With r2SCAN+SOC, we obtain for Tl2SrBe2F8 (C2) a r2SCAN band gap with spin-orbit coupling of 4.85 eV.